Within r2SCAN+SOC, Cd₄Te₂SeS (I4̄2m, no. 121) (remark: The undoped crystal's own electrons and holes change the coefficient by 10 μV/K or more up to 10¹⁸ per cm³ at 900 K, and the second set's often at heavier doping and lower temperature too. Those values hang on the gap, and on giving electrons and holes the same relaxation time. r2SCAN usually makes a gap too narrow. HSE06 gives these bands a gap of 1.16 eV) is found to have an undoped electrical conductivity over relaxation time at 600 K of 0.0014 ×10¹⁸ per Ω m s and an undoped electrical conductivity over relaxation time at 900 K of 0.035 ×10¹⁸ per Ω m s. TeSe₂ (C2, no. 5) was studied in r2SCAN+SOC (remark: The undoped crystal's own electrons and holes change the coefficient by 10 μV/K or more up to 10¹⁹ per cm³ at 900 K, and the second set's often at heavier doping and lower temperature too. Those values hang on the gap, and on giving electrons and holes the same relaxation time. r2SCAN usually makes a gap too narrow. HSE06 gives these bands a gap of 1.05 eV), where its σ/τ (undoped, best-conducting axis, 600 K) equals 0.016 ×10¹⁸ per Ω m s, its σ/τ (undoped, best-conducting axis, 900 K) equals 0.30 ×10¹⁸ per Ω m s, its undoped electrical conductivity normalised by relaxation time τ (second principal axis, 600 K) equals 0.0075 ×10¹⁸ per Ω m s, its undoped electrical conductivity normalised by relaxation time τ (second principal axis, 900 K) equals 0.14 ×10¹⁸ per Ω m s, its intrinsic conductivity per relaxation time σ/τ at 600 K along the least conductive axis equals 0.0064 ×10¹⁸ per Ω m s and its intrinsic conductivity per relaxation time σ/τ at 900 K along the least conductive axis equals 0.12 ×10¹⁸ per Ω m s. Within r2SCAN+SOC, chalcopyrite ZnGeSb₂ (remark: The undoped crystal's own electrons and holes change the coefficient by 10 μV/K or more up to 10¹⁸ per cm³ at 300 K, up to 10¹⁹ at 600 K and up to 10²⁰ at 900 K, and the second set's often at heavier doping and lower temperature too. Those values, of which some even have their sign reversed, hang on the gap, and on giving electrons and holes the same relaxation time. r2SCAN usually makes a gap too narrow. HSE06 gives these bands a gap of 0.47 eV) is found to have an intrinsic a-axis conductivity normalised by the relaxation time τ at 300 K of 0.14 ×10¹⁸ per Ω m s, an intrinsic a-axis conductivity normalised by the relaxation time τ at 600 K of 1.2 ×10¹⁸ per Ω m s, an intrinsic a-axis conductivity normalised by the relaxation time τ at 900 K of 3.6 ×10¹⁸ per Ω m s, a c-axis electrical conductivity per relaxation time σ/τ of the undoped material at 300 K of 0.15 ×10¹⁸ per Ω m s, a c-axis electrical conductivity per relaxation time σ/τ of the undoped material at 600 K of 1.2 ×10¹⁸ per Ω m s and a c-axis electrical conductivity per relaxation time σ/τ of the undoped material at 900 K of 3.6 ×10¹⁸ per Ω m s. SrIr₂B₂ (Fddd, no. 70) was studied in HSE06+SOC, where its undoped electrical conductivity over relaxation time at 300 K equals 91 ×10¹⁸ per Ω m s, its undoped electrical conductivity over relaxation time at 600 K equals 93 ×10¹⁸ per Ω m s and its undoped electrical conductivity over relaxation time at 900 K equals 98 ×10¹⁸ per Ω m s. SrZn₂N₂ (P3̄m1, no. 164) was studied in HSE06+SOC, where its intrinsic a-axis conductivity normalised by the relaxation time τ at 900 K equals 0.00022 ×10¹⁸ per Ω m s and its c-axis electrical conductivity per relaxation time σ/τ of the undoped material at 900 K equals 0.00020 ×10¹⁸ per Ω m s. Bi₄Te₅Se (C2/m, no. 12) was studied in HSE06+SOC, where its undoped electrical conductivity over relaxation time at 300 K equals 24 ×10¹⁸ per Ω m s, its undoped electrical conductivity over relaxation time at 600 K equals 28 ×10¹⁸ per Ω m s and its undoped electrical conductivity over relaxation time at 900 K equals 33 ×10¹⁸ per Ω m s. Ag2HgSnTeSe3 (Cm) was studied in r2SCAN+SOC (remark: The undoped crystal's own electrons and holes change the coefficient by 10 μV/K or more up to 10¹⁹ per cm³ at 300 K, up to 10²⁰ at 600 K and up to 10²⁰ at 900 K, and the second set's often at heavier doping and lower temperature too. Those values, of which some even have their sign reversed, hang on the gap, and on giving electrons and holes the same relaxation time. r2SCAN can close a real gap. HSE06 gives these bands a gap of 0.23 eV), where its σ/τ (undoped, best-conducting axis, 300 K) equals 1.1 ×10¹⁸ per Ω m s, its σ/τ (undoped, best-conducting axis, 600 K) equals 2.9 ×10¹⁸ per Ω m s, its σ/τ (undoped, best-conducting axis, 900 K) equals 5.2 ×10¹⁸ per Ω m s, its undoped electrical conductivity normalised by relaxation time τ (second principal axis, 300 K) equals 0.50 ×10¹⁸ per Ω m s, its undoped electrical conductivity normalised by relaxation time τ (second principal axis, 600 K) equals 1.7 ×10¹⁸ per Ω m s and its undoped electrical conductivity normalised by relaxation time τ (second principal axis, 900 K) equals 3.4 ×10¹⁸ per Ω m s. Within HSE06+SOC, BaAu2SiSe3S (P1) is found to have an undoped electrical conductivity over relaxation time at 900 K of 0.00057 ×10¹⁸ per Ω m s. Within r2SCAN+SOC, TiCoP (Pnma) (remark: The undoped crystal's own electrons and holes change the coefficient by 10 μV/K or more up to 10²¹ per cm³ at 300 K, up to 10²¹ at 600 K and up to 10²¹ at 900 K, and the second set's often at heavier doping and lower temperature too. Those values, of which some even have their sign reversed, hang on the overlap, and on giving electrons and holes the same relaxation time. r2SCAN can close a real gap. HSE06 gives these bands no gap) is found to have an intrinsic a-axis conductivity normalised by the relaxation time τ at 300 K of 17 ×10¹⁸ per Ω m s, an intrinsic a-axis conductivity normalised by the relaxation time τ at 600 K of 19 ×10¹⁸ per Ω m s, an intrinsic a-axis conductivity normalised by the relaxation time τ at 900 K of 23 ×10¹⁸ per Ω m s, an intrinsic σ/τ along b at 300 K of 26 ×10¹⁸ per Ω m s, an intrinsic σ/τ along b at 600 K of 37 ×10¹⁸ per Ω m s and an intrinsic σ/τ along b at 900 K of 48 ×10¹⁸ per Ω m s. Within r2SCAN+SOC, TaAs (I41md) (remark: The undoped crystal's own electrons and holes change the coefficient by 10 μV/K or more up to 10²⁰ per cm³ at 300 K, up to 10²⁰ at 600 K and up to 10²¹ at 900 K, and the second set's often at heavier doping and lower temperature too. Those values, of which some even have their sign reversed, hang on the overlap, and on giving electrons and holes the same relaxation time. r2SCAN can close a real gap. HSE06 gives these bands no gap) is found to have an undoped electrical conductivity over relaxation time at 300 K of 12 ×10¹⁸ per Ω m s, an undoped electrical conductivity over relaxation time at 600 K of 25 ×10¹⁸ per Ω m s and an undoped electrical conductivity over relaxation time at 900 K of 39 ×10¹⁸ per Ω m s. YAgCr2O8 (I-4) was studied in r2SCAN+SOC (remark: The undoped crystal's own electrons and holes change the coefficient by 10 μV/K or more up to 10¹⁸ per cm³ at 900 K, and the second set's often at heavier doping and lower temperature too. Those values hang on the gap, and on giving electrons and holes the same relaxation time. r2SCAN usually makes a gap too narrow. HSE06 gives these bands a gap of 2.37 eV; The holes are so heavy that they may hop rather than move in bands, which the calculation assumes), where its intrinsic a-axis conductivity normalised by the relaxation time τ at 900 K equals 0.0046 ×10¹⁸ per Ω m s and its c-axis electrical conductivity per relaxation time σ/τ of the undoped material at 900 K equals 0.0014 ×10¹⁸ per Ω m s. In2SnS (I-42d) was studied in r2SCAN+SOC (remark: The undoped crystal's own electrons and holes change the coefficient by 10 μV/K or more up to 10¹⁹ per cm³ at 300 K, up to 10²⁰ at 600 K and up to 10²⁰ at 900 K, and the second set's often at heavier doping and lower temperature too. Those values, of which some even have their sign reversed, hang on the gap, and on giving electrons and holes the same relaxation time. r2SCAN can close a real gap. HSE06 gives these bands a gap of 0.25 eV), where its intrinsic a-axis conductivity normalised by the relaxation time τ at 300 K equals 0.49 ×10¹⁸ per Ω m s, its intrinsic a-axis conductivity normalised by the relaxation time τ at 600 K equals 1.5 ×10¹⁸ per Ω m s, its intrinsic a-axis conductivity normalised by the relaxation time τ at 900 K equals 2.9 ×10¹⁸ per Ω m s, its c-axis electrical conductivity per relaxation time σ/τ of the undoped material at 300 K equals 0.98 ×10¹⁸ per Ω m s, its c-axis electrical conductivity per relaxation time σ/τ of the undoped material at 600 K equals 2.3 ×10¹⁸ per Ω m s and its c-axis electrical conductivity per relaxation time σ/τ of the undoped material at 900 K equals 4.1 ×10¹⁸ per Ω m s.